r²SCAN predicts that Ag<sub>4</sub>CuNiSb<sub>2</sub> in Pmm2 has a cell volume (8 atoms) of 139.6 Å³.
PBE+D3(BJ) gives NbMoSe<sub>3</sub>Te in P3m1 a cell volume of 127.7 Å³ and a number of formula units Z of 1.
SevenNet-l3i5 (machine-learned potential) predicts that NiGe in P4/nmm has a cell volume (Z = 2) of 53.15 Å³ and a volume per atom of 13.29 Å³.
LDA predicts that TiGa in P4/nmm has a cell volume (Z = 2) of 62.12 Å³.
PET-OMAD-S (machine-learned potential) predicts that TiO<sub>2</sub> in C222<sub>1</sub> has a cell volume of 578.1 Å³, a number of formula units Z of 8 and a volume per atom of 24.09 Å³.
SevenNet-0 (machine-learned potential) gives AlCo in R-3m a cell volume (hexagonal axes, 6 atoms) of 76.75 Å³.
r²SCAN gives Na<sub>3</sub>POS<sub>3</sub> in Cmc2<sub>1</sub> a cell volume (Z = 4) of 648.0 Å³.
rVV10 gives 1T-ZrS<sub>2</sub> a cell volume of 69.22 Å³, a number of formula units Z of 1 and a volume per atom of 23.07 Å³.
PET-OMat-S (machine-learned potential) gives Sr<sub>2</sub>HfTe<sub>4</sub> in Pbam a cell volume (14 atoms) of 499.0 Å³.
r2SCAN+rVV10 gives Ba<sub>3</sub>BiO<sub>3</sub>Br<sub>3</sub> in Pnma a cell volume (Z = 4) of 1086 Å³.
SevenNet-0 (machine-learned potential) predicts that HfNbC<sub>2</sub> in P4/mmm has a cell volume of 47.74 Å³ and a number of formula units Z of 1.
PBEsol predicts that ScInGa<sub>2</sub>O<sub>6</sub> in Cm has a cell volume of 232.6 Å³, a number of formula units Z of 2 and a volume per atom of 11.63 Å³.
PBEsol predicts that HfTi<sub>3</sub>Si<sub>2</sub>Ge<sub>2</sub> in Pm has a cell volume of 125.1 Å³, a number of formula units Z of 1 and a volume per atom of 15.64 Å³.
HISS gives Ba2MgCd3Ge4 in C222 a cell volume of 494.2 Å³, a number of formula units Z of 2 and a volume per atom of 24.71 Å³.
HSEsol gives Y<sub>3</sub>Sc<sub>2</sub>Al<sub>3</sub>O<sub>12</sub> in Ia-3d a cell volume (160 atoms) of 1829 Å³.
SevenNet-0 (machine-learned potential) predicts that Sr<sub>4</sub>Ca<sub>2</sub>SSe<sub>3</sub>Te<sub>2</sub> in C2/m has a cell volume of 759.4 Å³, a number of formula units Z of 2 and a volume per atom of 31.64 Å³.
r²SCAN gives BaAu2Al3 in C2/m a cell volume of 534.7 Å³, a number of atoms in the cell of 24 and a volume per atom of 22.28 Å³.
non-SCC DFTB (tight binding) gives SiO2 in P6222 a cell volume of 117.2 Å³ and a number of atoms in the cell of 9.
PBEsol gives bcc Ta a cell volume (2 atoms) of 35.39 Å³.
r²SCAN predicts that Dy<sub>2</sub>MgPd<sub>2</sub> in P4/mbm has a cell volume (10 atoms) of 219.2 Å³.
r²SCAN gives NbFe<sub>3</sub>Ni<sub>12</sub> in P4/mmm a cell volume of 178.7 Å³ and a number of atoms in the cell of 16.
r2SCAN+rVV10 predicts that Sb<sub>3</sub>PoBr<sub>7</sub> in Cm has a cell volume of 752.8 Å³ and a number of formula units Z of 2.
optB88-vdW gives TeSe2 in R-3m a cell volume (hexagonal axes, Z = 3) of 263.0 Å³.
PBEsol gives KCu<sub>2</sub>Se<sub>2</sub> in I4/mmm a cell volume (10 atoms) of 207.6 Å³.
r²SCAN gives SrPbP in P4/nmm a cell volume of 181.0 Å³ and a number of atoms in the cell of 6.
PET-MAD-S 1.6 (machine-learned potential) gives wurtzite HgTe in P63mc a cell volume of 142.4 Å³ and a number of atoms in the cell of 4.
PBEsol gives SrIn4 in I4/mmm a cell volume of 284.9 Å³ and a number of atoms in the cell of 10.
r2SCAN+rVV10 predicts that CsCeVS4 in P21/m has a cell volume of 394.8 Å³ and a number of formula units Z of 2.
HSEsol gives Cd8S3Se5 in R3m a cell volume (hexagonal axes) of 1278 Å³ and a number of formula units Z of 3.
r2SCAN+SOC predicts that Nb<sub>3</sub>Mo<sub>5</sub> in P4/mmm has a cell volume of 131.5 Å³, a number of atoms in the cell of 8 and a volume per atom of 16.43 Å³.
LDA predicts that SrGaH5 in P21 has a cell volume of 153.2 Å³, a number of formula units Z of 2 and a volume per atom of 10.95 Å³.
PET-OMAD-S (machine-learned potential) predicts that YScTl<sub>2</sub>Te<sub>4</sub> in P2/m has a cell volume of 251.9 Å³ and a number of formula units Z of 1.